First-principles data

rhombohedral lanthanum oxide fluoride; r²SCAN; unit cell volume (hexagonal axes, 18 atoms): 285.9 Å³